Simulation summary

When Ca1 Cu2 Zn5 (Immm) is calculated with DFT-r2SCAN, the NN Cu–Zn separation is 2.39 Å and the NN Ca–Cu separation is 3.03 Å.
When CuMn4S8 (F-43m) is calculated with DFT-r2SCAN, the NN Cu–S separation is 2.25 Å and the NN Mn–S separation is 2.35 Å.
When Mo2Se3S (P-6m2) is calculated with r²SCAN+rVV10, the NN Mo–S separation is 2.43 Å and the NN Mo–Se separation is 2.52 Å.
When Hf1 O4 Ti1 (Cmmm) is calculated with DFT-r2SCAN, the NN Ti–O separation is 1.96 Å and the NN Hf–O separation is 2.06 Å.
We ran DFT-r2SCAN on Mg2Pt3In2 (R-3m) and found that its NN Mg–Pt separation is 2.68 Å and its NN Pt–In separation is 2.69 Å.
When SrLaBi (I4/mmm) is calculated with r²SCAN+rVV10, the first-neighbor distance r(La–La) is 3.43 Å and the NN Sr–Bi separation is 3.45 Å.
We ran r²SCAN+rVV10 on Rb3Tm3NpS8 (R-3m) and found that its NN Np–S separation is 2.71 Å, its NN Tm–S separation is 2.71 Å and its NN Rb–S separation is 3.31 Å.
When As1 Au3 Cs4 (Pmm2) is calculated with DFT-r2SCAN, the NN Au–As separation is 2.51 Å, the first-neighbor distance r(Au–Au) is 2.84 Å, the NN Cs–Au separation is 3.50 Å and the NN Cs–As separation is 3.55 Å.
When Cr1 Hf6 Si2 (P6̄2m) is calculated with DFT-r2SCAN, the NN Hf–Cr separation is 2.62 Å and the NN Hf–Si separation is 2.78 Å.
We ran DFT-r2SCAN on Ga2 Ni4 Sc3 (C2/m) and found that its NN Ni–Ga separation is 2.40 Å, its first-neighbor distance r(Ni–Ni) is 2.40 Å and its NN Sc–Ni separation is 2.56 Å.
When Sc2BiAs (P63/mmc) is calculated with DFT-r2SCAN, the NN Sc–As separation is 2.76 Å and the NN Sc–Bi separation is 2.99 Å.
When Cl3 Gd5 O10 Se2 (C2/m) is calculated with DFT-r2SCAN, the NN Se–O separation is 1.66 Å, the NN Gd–O separation is 2.23 Å and the NN Gd–Cl separation is 2.86 Å.
When Co2 Ge2 Zn1 (Pmmn) is calculated with DFT-r2SCAN, the NN Co–Ge separation is 2.34 Å and the NN Co–Zn separation is 2.44 Å.
We ran DFT-r2SCAN on Cu7 Ni1 Zn4 (P1̄) and found that its NN Cu–Zn separation is 2.50 Å, its NN Ni–Zn separation is 2.50 Å and its first-neighbor distance r(Cu–Cu) is 2.52 Å.
We ran r²SCAN+U on Magnéli phase V₉O₁₇ and found that its NN V–O separation is 1.70 Å.
When Li3 Np1 Te8 Y3 (R3̄m) is calculated with r²SCAN+rVV10, the NN Li–Te separation is 3.03 Å, the NN Np–Te separation is 3.06 Å and the NN Y–Te separation is 3.07 Å.
We ran r²SCAN+U on Br4 O2 Pu1 Rb2 (C2/m) and found that its NN Pu–O separation is 1.73 Å, its NN Pu–Br separation is 2.84 Å and its NN Rb–Br separation is 3.54 Å.
We ran DFT-r2SCAN on F12 Na2 Sc1 Zn3 (R3̄m) and found that its NN Zn–F separation is 1.93 Å, its NN Sc–F separation is 2.03 Å and its NN Na–F separation is 2.40 Å.
We ran DFT-r2SCAN on C1 Hf2 In1 Sc1 (P4/mmm) and found that its NN Hf–C separation is 2.25 Å, its NN Sc–C separation is 2.26 Å and its NN Sc–In separation is 3.18 Å.
When Y3PdTe2 (C2/m) is calculated with r²SCAN+rVV10, the NN Y–Pd separation is 2.84 Å and the NN Y–Te separation is 3.03 Å.
We ran DFT-r2SCAN on B2 O6 Pb1 Zr1 (R3̄c) and found that its NN B–O separation is 1.37 Å, its NN Zr–O separation is 2.09 Å and its NN Pb–O separation is 2.61 Å.
We ran r²SCAN+rVV10 on Br3 H4 Mg1 N1 (P6₃) and found that its NN N–H separation is 1.02 Å, its NN H–Br separation is 2.41 Å and its NN Mg–Br separation is 2.66 Å.
When Al1 Cs1 F6 V1 (Imma) is calculated with r²SCAN+U, the NN Al–F separation is 1.79 Å, the NN V–F separation is 2.06 Å and the NN Cs–F separation is 2.99 Å.
When As1 Cl1 Na6 O5 (F4̄3m) is calculated with DFT-r2SCAN, the NN As–O separation is 1.70 Å, the NN Na–O separation is 2.23 Å and the NN Na–Cl separation is 3.36 Å.
We ran DFT-r2SCAN on Ga4 Ir3 La2 Ni1 (P4̄m2) and found that its NN Ir–Ga separation is 2.46 Å, its NN Ni–Ga separation is 2.46 Å and its NN La–Ir separation is 3.24 Å.
We ran r²SCAN+U on Ba1 Cr1 F4 (I4/mcm) and found that its NN Cr–F separation is 1.96 Å and its NN Ba–F separation is 2.66 Å.
When Cr1 N1 O5 Ta2 (Pc) is calculated with r²SCAN+U, the NN Ta–N separation is 1.91 Å, the NN Ta–O separation is 1.95 Å and the NN Cr–N separation is 2.00 Å.
When Ca2Ag5Al4 (Fmmm) is calculated with DFT-r2SCAN, the NN Ag–Al separation is 2.59 Å and the NN Ca–Al separation is 3.25 Å.
We ran DFT-r2SCAN on Ge1 Ir2 Si1 Y1 (P4/nmm) and found that its NN Ir–Si separation is 2.33 Å, its NN Ir–Ge separation is 2.48 Å and its NN Y–Ir separation is 3.13 Å.
When Cs2NaLi2I5 (C2/m) is calculated with r²SCAN+rVV10, the NN Li–I separation is 2.73 Å, the NN Na–I separation is 3.23 Å and the NN Cs–I separation is 3.80 Å.
When Cs3Pb2CeSe6 (C2/m) is calculated with r²SCAN+rVV10, the NN Ce–Se separation is 2.87 Å, the NN Pb–Se separation is 3.02 Å and the NN Cs–Se separation is 3.55 Å.
We ran DFT-r2SCAN on Al7 Ga4 La3 (C2/m) and found that its NN Ga–Al separation is 2.61 Å and its NN La–Ga separation is 3.17 Å.